First-principles data

compound; symmetry; functional; remark; net magnetic moment [μB per formula unit]
Ni10ScZr; Pmmm; DFT-r2SCAN; -; 3.5
Nb3Si8Tc; I4/mmm; DFT-r2SCAN; -; 0.00
CeReFeB6; Pmmm; DFT-r2SCAN; -; 0.00
Cu5FTe2; P21/c; r2SCAN+rVV10; -; 0.00
CoErSn; Pnma; DFT-PBE; 4f moments left out; 0.00
CuInS4Sc2; Cmcm; r2SCAN+rVV10; -; 0.00
Mo2Si6W; I4/mmm; DFT-r2SCAN; -; 0.00
Ca3YAlTi3O12; P1; B3LYP; -; 0.00
CrF6Ge2; P-1; DFT-HSE06; another spin order may be lower; 4.00
Zr15TiSi16; Cm; DFT-r2SCAN; -; 0.00
Br6Hg2LiRb; P1; r2SCAN+rVV10; -; 0.00
LaRh2Zn3; P6/mmm; DFT-r2SCAN; -; 0.00
AlN2NaZn; P2/m; r2SCANh; -; 0.00
Cs2LiMoBr6; Fm-3m; r2SCAN+U+rVV10; -; 0.00
O3PbRa; Imma; DFT-r2SCAN; -; 0.00
Tl2ZnBr4; P42/mcm; DFT-r2SCAN; -; 0.00
PbRh; Pm-3m; r2SCAN+rVV10; -; 0.00
N3TaY2; C2/m; DFT-r2SCAN; -; 0.00
AgIn3As2Te2; P-4m2; r2SCAN+rVV10; -; 0.00
F6K2NaV; R-3m; r2SCAN+U; -; 2.0
YHI2; P3m1; r2SCAN+D4; -; 0.00
B6Mn23; Fm-3m; DFT-r2SCAN; the magnetic order is undecided; 6.65
ZrOs3; Pm-3m; DFT-r2SCAN; -; 0.00
K3NpPu3Se8; R-3m; r2SCAN+rVV10; -; 18.0
PuSF; P4/nmm; DFT-HSE06; -; 5.00
AlCrO3; R-3; DFT-r2SCAN; -; 0.00
CrF2; P21/c; DFT-HSE06; in its own antiferromagnetic order; 0.00
Mg8O9V; P-31m; DFT-r2SCAN; -; 0.00
Ta3Mo; Fm-3m; DFT-r2SCAN; -; 0.00
Co4InMn2Sb; P4/mmm; DFT-r2SCAN; -; 10.46
Ta5Ga3N; P63/mcm; DFT-r2SCAN; -; 0.00
Ge2Pt; Pnnm; DFT-r2SCAN; -; 0.00